Calculations on SrCuAs2O7 in P21/c, No. 14 with r2SCAN yield a band-gap shift per unit pressure of -4.5 meV/GPa, a calculated band-gap deformation potential dE_g/d ln V of 0.28 eV, a calculated V(∂Eg^dir/∂V) of 0.28 eV, a d ln M/d ln V of -0.01 and a bulk modulus of 62.7 GPa.
With r2SCAN, we obtain for the barium zirconium vanadium oxide BaZrV2O8 in P-3m1, No. 164 an E above hull of 0.0 meV per atom, a cohesive energy of 6.39 eV atom⁻¹ and a mass density of 3.80 g/cm³.
With r2SCAN+U, we obtain for Cu3FeRh4O9 in R3m a mass density of 6.77 g/cm³ and an E_hull (compound itself excluded from the hull) of 20 meV per atom.
Calculations on the barium manganese americium oxide BaMn2Am2O7 in I4/mmm, No. 139 with r2SCAN+U yield an average Bader volume of Ba of 20.6 Å³, an average Bader volume of Mn of 7.4 Å³, an average Bader volume of Am of 17.6 Å³ and an average Bader volume of O of 12.1 Å³.
Calculations on the silver iron fluoride Ag3FeF7 in Cm, No. 8 with HSE06 yield a calculated electronic band gap of 0.9 eV.
Calculations on C6H15Cl2N in P-1, No. 2 with r2SCAN+rVV10 yield an E above hull of 95 meV per atom, a cohesive energy of 3.97 eV atom⁻¹ and a mass density of 1.32 g/cm³.
Calculations on a complex of a S dopant on a C site and a C monovacancy in 4H-SiC with r2SCAN (remark: S_C–v_C(+4) may not be converged) yield a binding energy Eb for (S_C-V_C)[4+] formed from S_C[2+] + V_C[2+] (positive if bound) of -1.35 eV.
Calculations on the hafnium nickel arsenide HfNiAs2 in R-3m, No. 166 with r2SCAN+rVV10 yield a cell volume per atom of 17 Å^3/atom.
With MACE-MPA-0 (machine-learned potential), we obtain for MgBe2N2 in P-3m1 a formation energy of -1.1 eV atom⁻¹.
Calculations on the Nb-Rh-Cu compound NbRh2Cu in P4/mmm, No. 123 with r2SCAN yield an unscreened Drude plasma frequency ħω_p of 3.79 eV, a lowest principal unscreened plasma frequency of 3.53 eV, a lowest-energy plasmon of 9.59 eV, a solar-weighted absorptance of an optically thick sample of 39 %, a T_vis of a 10 nm film of 7 % and a spectral width of the hyperbolic regime of 0.00 eV.
Calculations on the scandium telluride Sc2Te3 in Fddd, No. 70 (300 K) with r2SCAN+rVV10 yield a single-grain lattice thermal conductivity κl (a axis, 100 nm grain) of 1.9 W m-1 K-1, an intragrain lattice thermal conductivity along b for a grain size of 100 nm of 2.1 W m-1 K-1 and a κL ∥ c (within one 100 nm grain) of 1.9 W m-1 K-1.
With r2SCAN, we obtain for Ni2AuSn4 in R-3m an average Bader volume of Ni of 14.4 Å³, an average Bader volume of Au of 23.9 Å³ and an average Bader volume of Sn of 21.3 Å³.
Calculations on a S monovacancy in rubidium silver niobium sulfide Rb2AgNbS4 in Fddd, No. 70 with r2SCAN+rVV10 with HSE06 band edges (remark: further charges may be stable) yield a zero-phonon transition energy for electron capture by the q = +1 defect of 2.07 eV, a relaxation energy for electron capture in charge state +1 of 0.73 eV, an avg. phonon energy (e⁻ capture at q = +1) of 13 meV, a HR factor S, lower limit (e⁻ capture, charge state +1) of 55.1, a classical energy barrier to non-radiative electron capture by the defect in charge state +1 of 0.62 eV and an emission peak energy for radiative electron capture in charge state +1 of 1.34 eV.
Calculations on Sn(PF6)F in P1, No. 1 with r2SCAN+rVV10 yield a m*h (18° off [111]) of 3.9 m_0 and a m*h (16° off [1−1−1]) of 5.0 m_0.
With PBEsol, we obtain for NaCeS2 in R-3m a mass density of 3.988 g/cm³, a mean nearest-neighbor separation of 2.840 Å, a lattice parameter along the a axis of 4.078 Å, a lattice parameter c of 19.71 Å and a S-site bond length averaged over the 6 nearest neighbours of 2.872 Å.
With r2SCAN, we obtain for the scandium phosphide Sc5P3 in P63/mcm, No. 193 a density of electronic states at εF of 0.65 per eV per atom.
With r2SCAN, we obtain for the V-Fe-Al compound VFeAl12 in Amm2, No. 38 (remark: metallic, and in good metals electrons carry most of the heat) a ratio of bulk modulus to shear modulus of 1.59, a longitudinal acoustic velocity of 7.65 km/s, a shear sound velocity of 4.47 km/s, an average sound speed v_avg of 4.96 km/s, a Debye temperature (ΘD) of 593 K and an amorphous limit of the lattice thermal conductivity of 1.5 W m-1 K-1.
With rev-vdW-DF2, we obtain for CaPtZn2 in P4/mmm (remark: without LO-TO splitting) a top zone-centre optical mode of 254 1/cm.
With r2SCAN, we obtain for CaPtGeSi2 in I4mm, No. 107 a wavelength of the dip in R(λ) of 500 nm and a R at the reflectance dip of 46 %.
With r2SCAN, we obtain for MgAgAs-type LuAuSn an elastic stiffness constant C11 of 149 GPa, an elastic stiffness constant C12 of 69.1 GPa and an elastic stiffness constant C44 of 57.5 GPa.
With r2SCAN, we obtain for Sr2Au2Al in C2/m an average Bader volume of Sr of 21.1 Å³, an average Bader volume of Au of 38.7 Å³ and an average Bader volume of Al of 13.8 Å³.
Calculations on N in C2221, No. 20 (P = 3 GPa) with HSE06+D3 (remark: doubtful: two programs disagree under rVV10) yield a lowest ω_opt(Γ) (< 0 if imaginary) of 57.43 1/cm.
Calculations on AgHgGe2O6 in C2/c, No. 15 with r2SCAN yield an E above hull of 53 meV per atom, a cohesive energy of 3.96 eV atom⁻¹, a mass density of 6.56 g/cm³ and a spin-orbit-corrected formation energy per atom of -1.149 eV atom⁻¹.
Calculations on LiTa3O8 in P21/c with r2SCAN yield an elastic stiffness constant C46 of -3.0 GPa.
Measurements on the interface of GaAs with Al2O3 find a valence band offset of 3.67 eV (GaAs's edge is the higher, film, HR-XPS core-level) and a conduction band offset of 2.09 eV (Al2O3's edge is the higher, (100) face, ALD film on S-passivated n-GaAs, XPS and energy loss). With r2SCAN+rVV10 with HSE06 band edges, we obtain for the cubic GaAs (100)/monoclinic Al2O3 (100) heterointerface a valence band offset of GaAs with respect to Al2O3 of 4.02 eV and a conduction band offset of GaAs with respect to Al2O3 of -1.31 eV.
Calculations on the scandium indium gallium nitride ScIn3Ga2N6 in P3m1, No. 156 with PBEsol yield a lowest ω_opt(Γ) (< 0 if imaginary) of 48.44 1/cm.
With r2SCAN, we obtain for the calcium tantalum arsenide CaTaAs2 in R-3m, No. 166 a ratio of absorption cross-section to particle volume for a small sphere suspended in water at wavelengths of 400 to 700 nm of 15 μm²/μm³ and a ratio of absorption cross-section to particle volume for a small sphere suspended in water at wavelengths of 700 to 1350 nm of 6.6 μm²/μm³.
Calculations on Bi6SeO12 in R-3 with r2SCAN yield a zz component of the Bi electric-field-gradient tensor in its principal axis system of -27.6 ×10²¹ V/m², a ηQ(Bi) of 0.87, a modulus of the bismuth nuclear quadrupole coupling e²Qq/h of 282 MHz, a position of the highest-frequency peak in the bismuth NQR spectrum of 44.0 MHz, a zz component of the Se electric-field-gradient tensor in its principal axis system of -0.025 ×10²¹ V/m² and a ηQ(Se) of 0.00.
With r2SCAN+rVV10, we obtain for HgIn4Te2Se in P2/m, No. 10 (remark: metallic, and in good metals electrons carry most of the heat) a ratio of bulk modulus to shear modulus of 2.98, a longitudinal acoustic velocity of 2.97 km/s, a shear sound velocity of 1.43 km/s, an average sound speed v_avg of 1.61 km/s, a Debye temperature (ΘD) of 158 K and an amorphous limit of the lattice thermal conductivity of 0.36 W m-1 K-1.
With r2SCAN+rVV10, we obtain for the lithium silver plutonium bromide Li2AgPuBr8 in P-1, No. 2 an E(VB) − E(VB−1) in the spin channel of the valence-band maximum of 0.42 eV.
With GW (G0W0 from r2SCAN), we obtain for HgGeS in P3m1, No. 156 a calculated electronic band gap of 1.4 eV.
With HSE06, we obtain for a Si dopant on a Sb site in Sr3Al3Ge2SbO14 in P321, No. 150 a donor level (+/0) above Ev of 0.50 eV, a donor level (+/0) below Ec of 4.97 eV, an acceptor level (0/-) above Ev of 1.61 eV and an acceptor level (0/-) below Ec of 3.86 eV.